First-principles data

| compound | space group | functional | unit cell volume [Å³] | number of atoms in the cell |
|---|---|---|---|---|
| CsPdSe2 | C2/m | r2SCAN+rVV10 | 983.0 | 32 |